Within r2SCAN+U, Mn₂Ge₃O₈ (C2/m, #12) (for T = 600 K) is found to have a phonon frequency at which cumulative κ_lat reaches 50% of the total of 79 cm⁻¹ and a phonon frequency at which cumulative κ_lat reaches 90% of the total of 216 cm⁻¹.
Ni5O8 (C2/m) (at 600 K) was studied in r2SCAN+U, where its phonon frequency at which cumulative κ_lat reaches 50% of the total equals 91 cm⁻¹ and its phonon frequency at which cumulative κ_lat reaches 90% of the total equals 225 cm⁻¹.
Within r2SCAN, Ga₃Sr₃SbSi₂O₁₄ (P321, #150) (for T = 600 K) is found to have a phonon frequency at which cumulative κ_lat reaches 50% of the total of 61 cm⁻¹ and a phonon frequency at which cumulative κ_lat reaches 90% of the total of 344 cm⁻¹.
Ga₃InN₄ (Cm, #8) (for T = 600 K) was studied in r2SCAN, where its phonon frequency at which cumulative κ_lat reaches 50% of the total equals 89 cm⁻¹ and its phonon frequency at which cumulative κ_lat reaches 90% of the total equals 197 cm⁻¹.
Within r2SCAN, InCuBaF₇ (C2/c, #15) (for T = 300 K) is found to have a phonon frequency at which cumulative κ_lat reaches 50% of the total of 42 cm⁻¹ and a phonon frequency at which cumulative κ_lat reaches 90% of the total of 146 cm⁻¹.
Within r2SCAN+rVV10, AuTe₂S (P-1, #2) (for T = 300 K) is found to have a phonon frequency at which cumulative κ_lat reaches 50% of the total of 27 cm⁻¹ and a phonon frequency at which cumulative κ_lat reaches 90% of the total of 72 cm⁻¹.
Within r2SCAN, lithium gallosilicate bromide sodalite (Ga₃Li₄Si₃O₁₂Br) (for T = 300 K) is found to have a phonon frequency at which cumulative κ_lat reaches 50% of the total of 40 cm⁻¹ and a phonon frequency at which cumulative κ_lat reaches 90% of the total of 104 cm⁻¹.
In₄As₃P (P-43m, #215) (for T = 300 K) was studied in r2SCAN+rVV10, where its phonon frequency at which cumulative κ_lat reaches 50% of the total equals 33 cm⁻¹ and its phonon frequency at which cumulative κ_lat reaches 90% of the total equals 64 cm⁻¹.
Al₂Se₂S (Imm2, #44) (for T = 600 K) was studied in r2SCAN+rVV10, where its phonon frequency at which cumulative κ_lat reaches 50% of the total equals 58 cm⁻¹ and its phonon frequency at which cumulative κ_lat reaches 90% of the total equals 118 cm⁻¹.
ZrPdBa₂O₆ (Fm-3m, #225) (for T = 600 K) was studied in r2SCAN, where its phonon frequency at which cumulative κ_lat reaches 50% of the total equals 78 cm⁻¹ and its phonon frequency at which cumulative κ_lat reaches 90% of the total equals 266 cm⁻¹.
Within r2SCAN+rVV10, Y₂BaS₄ (Cmcm, #63) (for T = 600 K) is found to have a phonon frequency at which cumulative κ_lat reaches 50% of the total of 48 cm⁻¹ and a phonon frequency at which cumulative κ_lat reaches 90% of the total of 154 cm⁻¹.
Within r2SCAN, Sn₂Ir (Fm-3m, #225) (for T = 600 K) is found to have a phonon frequency at which cumulative κ_lat reaches 50% of the total of 63 cm⁻¹ and a phonon frequency at which cumulative κ_lat reaches 90% of the total of 136 cm⁻¹.